Simulation summary

Calculations on ZnTe (No. 186) with r²SCAN yield a volume of the conventional unit cell of 228.8 Å³ and a number of formula units Z of 4.
Calculations on Hf₄CN₃ (No. 221) with LDA yield a volume of the conventional unit cell of 90.89 Å³ and a number of formula units Z of 1.